We ran r2SCAN on monoclinic aluminum arsenate (space group No. 13) and found that its unit-cell volume is 105.6 Å³ and its number of atoms in the cell is 12.

When triclinic C30H24CoN4O14 (space group No. 2) is calculated with r2SCAN+rVV10, the cell volume V is 673.8 Å³, the number of formula units Z is 1 and the volume per atom is 9.230 Å³.

When tetragonal Ge1 O4 Si1 (space group No. 88) is calculated with HSE06+D3(BJ), the conventional cell volume (24 atoms) is 262.6 Å³.

We ran rev-vdW-DF2 on Sn4Ge4SeSTe6 (space group Cm) and found that its unit cell volume is 912.6 Å³ and its number of atoms in the cell is 32.

When LuInI6 (space group C2) is calculated with PET-MAD-S 1.6+D3(BJ) (machine-learned potential), the cell volume is 637.2 Å³, the number of formula units Z is 2 and the volume per atom is 39.82 Å³.

When ScMnPd4 (space group F-43m) is calculated with rMS-RPBEl, the volume of the unit cell is 400.4 Å³ and the number of atoms in the cell is 24.

When ScTi3N4 (space group Cmmm) is calculated with r2SCAN, the unit-cell volume (16 atoms) is 158.1 Å³.

When trigonal Al1 In2 N3 (space group No. 164) is calculated with PBEsol, the volume of the unit cell (Z = 1) is 66.84 Å³.

When orthorhombic Fe1 Mo1 O3 (space group No. 62) is calculated with r2SCAN+U, the unit-cell volume is 244.0 Å³ and the number of atoms in the cell is 20.

When hcp palladium (space group No. 194) is calculated with PET-OMat-S (machine-learned potential), the conventional cell volume is 30.77 Å³ and the number of atoms in the cell is 2.

We ran BLYP on tetragonal La1 O4 Rb1 Ti1 (space group No. 107) and found that its cell volume V (Z = 2) is 247.3 Å³.

We ran HSE06 on Ba2Bi2NiTe2O12 (space group R-3) and found that its unit-cell volume (hexagonal axes) is 774.8 Å³, its number of atoms in the cell is 57 and its volume per atom is 13.59 Å³.

When orthorhombic Pd1 Si2 Ti1 (space group No. 26) is calculated with PET-OMat-S (machine-learned potential), the volume of the unit cell is 119.6 Å³, the number of formula units Z is 2 and the volume per atom is 14.95 Å³.

When Pt4Al3Ga (space group Im-3m) is calculated with HSE06, the unit cell volume is 232.1 Å³ and the number of formula units Z is 2.

We ran r2SCAN on Ba3Ir2Zn (space group P21/c) and found that its unit cell volume (24 atoms) is 753.1 Å³.

When trigonal Cu1 O4 Zn3 (space group No. 156) is calculated with PBE, the cell volume (8 atoms) is 98.05 Å³.

When MgV2Mo2S8 (space group Imm2) is calculated with r2SCAN, the unit cell volume (Z = 2) is 486.5 Å³.

We ran PBEsol on trigonal Au1 Cu2 In2 (space group No. 156) and found that its volume of the conventional unit cell (5 atoms) is 87.01 Å³.

When beta-aluminum titanate is calculated with r2SCAN+rVV10, the unit-cell volume is 322.9 Å³ and the number of atoms in the cell is 32.

We ran LDA on rhombohedral In1 Na1 S2 (space group No. 166) and found that its unit cell volume (hexagonal axes) is 239.3 Å³ and its number of formula units Z is 3.

When trigonal Co3 Fe1 Ni8 (space group No. 162) is calculated with PET-OMat-S (machine-learned potential), the cell volume V is 130.2 Å³ and the number of atoms in the cell is 12.

We ran r2SCAN on CsLuInF7 (space group P4mm) and found that its unit cell volume is 196.7 Å³, its number of atoms in the cell is 10 and its volume per atom is 19.67 Å³.

We ran HSE06 on monoclinic Ag1 Cd2 Ga1 Te4 (space group No. 6) and found that its volume of the unit cell (Z = 1) is 268.0 Å³ and its volume per atom is 33.50 Å³.

When rhombohedral Ni4 Pt1 Si10 (space group No. 166) is calculated with revPBE, the unit-cell volume (hexagonal axes, Z = 3) is 647.7 Å³.

We ran r2SCAN on rhombohedral Au1 Cd1 Sn3 (space group No. 166) and found that its cell volume (hexagonal axes) is 876.6 Å³, its number of formula units Z is 6 and its volume per atom is 29.22 Å³.

We ran r2SCAN on cubic Cu1 Nb1 Zn6 (space group No. 225) and found that its cell volume V is 465.0 Å³ and its number of atoms in the cell is 32.

We ran GFN1-xTB (tight binding) on rhombohedral C3 Ge2 Pb1 Si4 (space group No. 160) and found that its cell volume (hexagonal axes, 30 atoms) is 483.7 Å³.

When trigonal C1 Ge7 (space group No. 156) is calculated with PET-OMAD-S (machine-learned potential), the cell volume V is 159.3 Å³ and the number of atoms in the cell is 8.

When orthorhombic Ba2 Cu1 O3 (space group No. 71) is calculated with HSE06, the unit cell volume (Z = 2) is 203.8 Å³ and the volume per atom is 16.98 Å³.

When trigonal Au6 La2 Tl1 (space group No. 164) is calculated with PET-MAD-S 1.6 (machine-learned potential), the cell volume V (9 atoms) is 207.4 Å³.

When NiTa3S6 (space group P6322) is calculated with r2SCANh, the unit cell volume is 348.0 Å³ and the number of atoms in the cell is 20.

When orthorhombic Hf2 N5 Sc1 Zr1 (space group No. 63) is calculated with r2SCAN, the unit cell volume (Z = 4) is 427.7 Å³.